DFT results

- Ru2 Si1 (Pnma): MACE-MPA-0 (machine-learned potential) cell volume 157.7 Å³, number of atoms in the cell 12, volume per atom 13.14 Å³
- Al1 In3 O6 (Ia-3): r2SCAN meta-GGA cell volume 953.6 Å³, number of formula units Z 8
- Sc2FeAl4Si2 (I4/mmm): vdW-DF-cx cell volume 295.9 Å³, number of atoms in the cell 18
- zirconium silicon sulfide (ZrSiS) (P4/nmm): r2SCAN meta-GGA cell volume 102.6 Å³, number of atoms in the cell 6
- CaRe3(OH)3S4·3H2O (P-3): r2SCAN+rVV10 cell volume (46 atoms) 550.6 Å³
- C2 Si1 Zr1 (P63mc): PBE+SOC cell volume (Z = 2) 107.9 Å³, volume per atom 13.49 Å³
- Ca6 K2 La3 Sr1 (I4mm): DFT (PBEsol) cell volume 1060 Å³, number of formula units Z 2, volume per atom 44.15 Å³
- zinc-blende indium(III) phosphide: LDA+SOC cell volume (8 atoms) 198.3 Å³, volume per atom 24.78 Å³